- Sr3GeTe4 [Pmn21]: r²SCAN+rVV10 S_vib(50 K) 72.0 J/(mol K), S_vib(100 K) 170.4 J/(mol K), S_vib(200 K) 296.0 J/(mol K), S_vib(298 K) 372.8 J/(mol K), S_vib(600 K) 511.2 J/(mol K), S_vib(1000 K) 612.8 J/(mol K)
- pyr-iron trifluoride (FeF3): r²SCAN+U S_vib(50 K) 6.8 J/(mol K), S_vib(100 K) 24.0 J/(mol K), S_vib(200 K) 61.2 J/(mol K), S_vib(298 K) 91.6 J/(mol K), S_vib(600 K) 154.4 J/(mol K), S_vib(1000 K) 203.6 J/(mol K) [expt.: FeF3 (R-3c): standard entropy 98.4 J/(mol K) (298 K)]
- rhombohedral La₆TeO₁₂ [R-3, #148]: DFT (r2SCAN) S_vib(50 K) 34 J/(mol K), S_vib(100 K) 122 J/(mol K), S_vib(200 K) 298 J/(mol K), S_vib(298 K) 443 J/(mol K), S_vib(600 K) 741 J/(mol K), S_vib(1000 K) 975 J/(mol K)
- Cd4SeS3 [Pmn21]: r²SCAN+rVV10 S_vib(50 K) 56.8 J/(mol K), S_vib(100 K) 126.4 J/(mol K), S_vib(200 K) 232.0 J/(mol K), S_vib(298 K) 304.8 J/(mol K), S_vib(600 K) 439.2 J/(mol K), S_vib(1000 K) 540.0 J/(mol K)
- DyAl3(BO3)4 [R32]: DFT (r2SCAN) S_vib(50 K) 10 J/(mol K), S_vib(100 K) 42 J/(mol K), S_vib(200 K) 138 J/(mol K), S_vib(298 K) 236 J/(mol K), S_vib(600 K) 484 J/(mol K), S_vib(1000 K) 710 J/(mol K)
- orthorhombic KGaSe₂O₆ [Pnma, #62]: DFT (r2SCAN) S_vib(50 K) 19 J/(mol K), S_vib(100 K) 65 J/(mol K), S_vib(200 K) 152 J/(mol K), S_vib(298 K) 222 J/(mol K), S_vib(600 K) 371 J/(mol K), S_vib(1000 K) 492 J/(mol K)
- tetragonal In₂CuAgS₄ [I-42m, #121]: DFT (r2SCAN) S_vib(50 K) 48.0 J/(mol K), S_vib(100 K) 112.0 J/(mol K), S_vib(200 K) 212.0 J/(mol K), S_vib(298 K) 283.2 J/(mol K), S_vib(600 K) 416.8 J/(mol K), S_vib(1000 K) 516.8 J/(mol K)
- tetragonal Rb₂BaPt₂C₈N₈ [P4/mmm, #123]: DFT (r2SCAN) S_vib(50 K) 103 J/(mol K), S_vib(100 K) 233 J/(mol K), S_vib(200 K) 430 J/(mol K), S_vib(298 K) 575 J/(mol K), S_vib(600 K) 869 J/(mol K), S_vib(1000 K) 1107 J/(mol K)
- monoclinic Ho₃NdS₆ [P2₁/m, #11]: DFT (r2SCAN) S_vib(50 K) 35 J/(mol K), S_vib(100 K) 106 J/(mol K), S_vib(200 K) 232 J/(mol K), S_vib(298 K) 321 J/(mol K), S_vib(600 K) 488 J/(mol K), S_vib(1000 K) 614 J/(mol K)
- orthorhombic strontium thioaluminate (SrAl₂S₄) [Fddd, #70]: DFT (r2SCAN) S_vib(50 K) 16.1 J/(mol K), S_vib(100 K) 56.0 J/(mol K), S_vib(200 K) 129.5 J/(mol K), S_vib(298 K) 186.2 J/(mol K), S_vib(600 K) 298.9 J/(mol K), S_vib(1000 K) 385.7 J/(mol K)
- Ga4Sb3As [P-43m]: r²SCAN+rVV10 S_vib(50 K) 40.8 J/(mol K), S_vib(100 K) 109.6 J/(mol K), S_vib(200 K) 219.2 J/(mol K), S_vib(298 K) 292.0 J/(mol K), S_vib(600 K) 427.2 J/(mol K), S_vib(1000 K) 528.8 J/(mol K)
- tetragonal Cr₂HoSi₂ [I4/mmm, #139]: DFT (r2SCAN) S_vib(50 K) 9.0 J/(mol K), S_vib(100 K) 36.5 J/(mol K), S_vib(200 K) 91.5 J/(mol K), S_vib(298 K) 133.5 J/(mol K), S_vib(600 K) 215.0 J/(mol K), S_vib(1000 K) 277.5 J/(mol K)